First-principles data

We ran r²SCAN on AgHg2AlS4 in I-42m and found that its cell volume is 377.4 Å³ and its number of formula units Z is 2.

When BaYPt2 in P4/mmm is calculated with GGA-PBEsol, the cell volume (Z = 1) is 93.79 Å³.

When MoTc in Pm-3m is calculated with r²SCAN, the cell volume is 30.00 Å³ and the number of atoms in the cell is 2.

We ran r²SCAN+U on Y2NiRuO6 in P21/c and found that its cell volume (20 atoms) is 225.8 Å³ and its volume per atom is 11.29 Å³.

We ran LAK on CsPt2S3 in R-3m and found that its cell volume (hexagonal axes, 36 atoms) is 961.0 Å³.

We ran LDA on Zr3C2 in P6_3/mmc and found that its cell volume is 150.8 Å³ and its number of formula units Z is 2.

When AuHg in P6_3/mmc is calculated with r²SCAN, the cell volume is 92.42 Å³ and the number of formula units Z is 2.

We ran GGA-PBEsol on BaNiOSe in Cmcm and found that its cell volume is 309.1 Å³ and its number of atoms in the cell is 16.

When Sr3PtSn3 in C2/m is calculated with r²SCAN, the cell volume is 849.5 Å³ and the number of formula units Z is 4.

When ZrNiCuAl in P-3m1 is calculated with WC, the cell volume is 117.7 Å³, the number of formula units Z is 2 and the volume per atom is 14.72 Å³.

When Pb4GeSe3Te2 in R3m is calculated with GGA-PBEsol, the cell volume (hexagonal axes) is 863.8 Å³ and the number of atoms in the cell is 30.

We ran r²SCAN on AsTaO4 in I4_1/a and found that its cell volume (Z = 4) is 267.8 Å³.